{"compound": "Ag₃P₁₁", "space_group": "Cm, no. 8", "method": "r2SCAN+rVV10", "unit-cell volume (28 atoms) [Å³]": 565.9}
{"compound": "CoAsS", "space_group": "Pmn2₁, no. 31", "method": "optB88-vdW", "unit-cell volume [Å³]": 90.52, "number of atoms in the cell": 6}
{"compound": "NaBrCl₃", "space_group": "P1, no. 1", "method": "r2SCAN+rVV10", "unit-cell volume [Å³]": 274.6, "number of formula units Z": 2, "volume per atom [Å³]": 27.46}
{"compound": "BaI₂", "space_group": "Fm-3m, no. 225", "method": "DFT (r2SCAN)", "unit-cell volume (12 atoms) [Å³]": 576.6, "volume per atom [Å³]": 48.05}